DFT results

zinc germanium diphosphide (ZnGeP2) (Pna21) by PBE+D3 => volume of the unit cell 326.8 Å³, number of formula units Z 4
MgZn3O4 (P3m1) by MACE-MPA-0 (machine-learned potential) => volume of the conventional unit cell 197.5 Å³, number of formula units Z 2
Sc3Hf2TaIr6 (Cmmm) by DFT-PBEsol => conventional cell volume (Z = 2) 395.3 Å³
ordered Ba0.5Ca0.5Te (R-3m) by r2SCAN+rVV10 => volume of the conventional unit cell (hexagonal axes, 12 atoms) 447.5 Å³
Ba3Cd4Au4 (Immm) by DFT (r2SCAN) => conventional cell volume (22 atoms) 600.7 Å³
NaCl-type calcium monoselenide by HSE06+D3 => cell volume V 198.7 Å³, number of formula units Z 4
Sc2SeS (R3m) by DFT-PBEsol => cell volume (hexagonal axes) 219.8 Å³, number of formula units Z 3
CsCdTlP2 (C2/m) by DFT (r2SCAN) => unit cell volume 642.8 Å³, number of formula units Z 4
KZn4As2P (P4/mmm) by DFT (r2SCAN) => unit-cell volume 168.3 Å³, number of formula units Z 1, volume per atom 21.04 Å³
YScRh2Te2 (P-4m2) by MS2 => conventional cell volume (6 atoms) 128.6 Å³
ZrWTi2Si4 (Pm) by PET-OMAD-S (machine-learned potential) => unit cell volume (Z = 1) 119.9 Å³
Sr2CdAs2 (Cmc21) by HSE06+D3 => unit-cell volume (20 atoms) 544.0 Å³, volume per atom 27.20 Å³